{"formula": "Rb2KInI2Br2", "sg": "P2/m, No. 10", "xc": "LAK", "volume of the unit cell [Å³]": 350.4, "number of formula units Z": 1}
{"formula": "Li3AlH6", "sg": "P21/c, No. 14", "xc": "r2SCAN meta-GGA", "unit cell volume (20 atoms) [Å³]": 163.6, "volume per atom [Å³]": 8.180}
{"formula": "HfZr2TiS8", "sg": "Pmm2, No. 25", "xc": "DFT (PBEsol)", "unit cell volume [Å³]": 225.8, "number of formula units Z": 1}
{"formula": "Ti3Pd2NiGa2Al", "sg": "Amm2, No. 38", "xc": "DFT (PBEsol)", "cell volume (Z = 2) [Å³]": 262.9, "volume per atom [Å³]": 14.60}
{"formula": "Ca3Hf2ZrSb6", "sg": "Cm, No. 8", "xc": "SG4", "cell volume (24 atoms) [Å³]": 655.4}
{"formula": "KAg2SbTe4", "sg": "I-42m, No. 121", "xc": "PET-OMAD-S (machine-learned potential)", "remark": "doubtful: it relaxed to a cell whose proportions differ from the given one's by over 8%", "cell volume V (Z = 2) [Å³]": 541.0, "volume per atom [Å³]": 33.81}
{"formula": "LaNi2B2C", "sg": "I4/mmm, No. 139", "xc": "DFT (PBE)", "unit cell volume (Z = 2) [Å³]": 141.2}
{"formula": "SrCaPt6O8", "sg": "Pm-3, No. 200", "xc": "DFT (PBEsol)", "volume of the conventional unit cell [Å³]": 195.9, "number of formula units Z": 1}